DFT results

Crystal, Symmetry, Functional, Electrons outside the atoms per formula unit
Y3Sc5, Pmm2, r2SCAN, 0.30
intermetallic La2Y2Ag, "I4/mmm, no. 139", r2SCAN, 0.10